Simulation summary

We ran MACE-MPA-0 (machine-learned potential) on SnAuNi2 [No. 123] and found that its unit cell volume (4 atoms) is 59.38 Å³. We ran optB88-vdW on Heusler Ni2VSn [Fm-3m] and found that its unit-cell volume is 221.0 Å³ and its number of atoms in the cell is 16. When TaMoRuPt [Pmmm] is calculated with DFT (r2SCAN), the unit cell volume is 61.55 Å³ and the number of formula units Z is 1. When C4Cl3CoO4Ge [No. 146] is calculated with DFT-LDA, the volume of the unit cell (hexagonal axes, Z = 3) is 676.6 Å³ and the volume per atom is 17.35 Å³. When GaNaS2 [No. 164] is calculated with DFT-LDA, the unit cell volume (Z = 1) is 70.91 Å³ and the volume per atom is 17.73 Å³. When Ga16Os6Lu6Si [No. 225] is calculated with MS2, the conventional cell volume is 1963 Å³, the number of atoms in the cell is 116 and the volume per atom is 16.92 Å³. When manganese dibromide [No. 160] is calculated with r²SCAN+U+rVV10, the unit cell volume (hexagonal axes) is 3990 Å³, the number of formula units Z is 48 and the volume per atom is 27.71 Å³. When GaNaPH [No. 156] is calculated with DFT (PBEsol), the cell volume (Z = 1) is 68.27 Å³. We ran hybrid DFT (HSE06) on Pb9Gd2La [No. 164] and found that its conventional cell volume is 351.5 Å³, its number of atoms in the cell is 12 and its volume per atom is 29.29 Å³. We ran DFT (r2SCAN) on Zr7Y2N10 [No. 2] and found that its volume of the conventional unit cell (Z = 1) is 248.1 Å³. We ran hybrid DFT (HSE06) on ZnSn2N [No. 12] and found that its unit cell volume is 145.5 Å³ and its number of formula units Z is 2. When Mg2VRh4Al [Fd-3m] is calculated with DFT (r2SCAN), the conventional cell volume is 1772 Å³ and the number of formula units Z is 16. We ran DFT (r2SCAN) on In6Pt5Y7Ge3 [No. 174] and found that its unit cell volume (Z = 1) is 464.5 Å³ and its volume per atom is 22.12 Å³. When YLaAl4 [No. 216] is calculated with DFT (r2SCAN), the conventional cell volume (Z = 4) is 512.5 Å³. When ordered Hg0.5Cd0.5S [No. 186] is calculated with PET-OMAD-S (machine-learned potential), the cell volume (8 atoms) is 200.2 Å³. When RhLiNa2H4 [No. 63] is calculated with DFT (r2SCAN), the unit cell volume (32 atoms) is 385.0 Å³. When VSbO5 [No. 15] is calculated with r²SCAN+U, the conventional cell volume is 402.9 Å³ and the number of formula units Z is 4. We ran DFT (r2SCAN) on GaSc15Sr16O40 [No. 8] and found that its unit cell volume is 2066 Å³ and its number of formula units Z is 2. When ordered K1.5Na1.5Bi [No. 156] is calculated with DFT (PBEsol), the volume of the unit cell (8 atoms) is 294.8 Å³. We ran DFT (r2SCAN) on CsRbLaRuO6 [F-43m] and found that its unit cell volume is 638.6 Å³ and its number of atoms in the cell is 40. When In5H9 [No. 107] is calculated with optB88-vdW, the conventional cell volume (Z = 2) is 487.5 Å³. We ran SevenNet-0 (machine-learned potential) on cubic sodium tantalum oxide and found that its conventional cell volume (Z = 1) is 63.16 Å³. We ran BLYP on TiMo [No. 221] and found that its unit-cell volume (2 atoms) is 32.82 Å³. When CsCuC2 [P42/mmc] is calculated with DFT (PBEsol), the volume of the unit cell (8 atoms) is 217.8 Å³. When SbAsN6 [No. 146] is calculated with PET-OMAD-S (machine-learned potential), the volume of the conventional unit cell (hexagonal axes, 24 atoms) is 281.3 Å³. We ran hybrid DFT (HSE06) on ordered AgAlSe0.5S1.5 [No. 5] and found that its conventional cell volume is 355.0 Å³ and its number of atoms in the cell is 16. When Au2BaO4 [No. 65] is calculated with DFT (r2SCAN), the volume of the conventional unit cell is 246.0 Å³, the number of atoms in the cell is 14 and the volume per atom is 17.57 Å³. When Eu2CmTaO6 [No. 14] is calculated with DFT (r2SCAN), the unit cell volume is 288.4 Å³, the number of atoms in the cell is 20 and the volume per atom is 14.42 Å³. When Al7CuLa2 [No. 99] is calculated with PET-OMAD-S (machine-learned potential), the conventional cell volume (Z = 1) is 197.2 Å³. We ran PBE+D3(BJ) on CdGeAs4P2 [No. 187] and found that its volume of the conventional unit cell (8 atoms) is 149.7 Å³. We ran r²SCAN0 on silicon(IV) sulfide [No. 140] and found that its cell volume (12 atoms) is 215.4 Å³. When α-quartz SiO2 [P3221] is calculated with DFT (r2SCAN), the volume of the unit cell (Z = 3) is 113.9 Å³ and the volume per atom is 12.66 Å³.